Calculated properties

r2SCAN+rVV10 predicts that Tl3PbXeF5 (space group #129) has a density of 7.22 g/cm³, an energy above competing phases of 22 meV/atom and a cohesive energy of 3.37 eV/atom.